Calculated properties

In the lab, KBr (Fm-3m) shows a band gap of 7.4 eV (rock salt, mostly low-temperature values). When rocksalt KBr in Fm-3m, No. 225 (cell and ions relaxed in r2SCAN+rVV10) is calculated with r²SCAN+rVV10 with independent particles and HSE06's gap, where absorption reaches 1 per μm, the calculated E_g,opt is 5.69 eV. We ran r²SCAN with independent particles and HSE06's gap, where absorption reaches 1 per μm on ScF3 in Pm-3m, No. 221 (based on the r2SCAN crystal structure) (remark: by direct transitions alone, 0.51 eV above the indirect gap) and found that its calculated E_g,opt is 9.31 eV.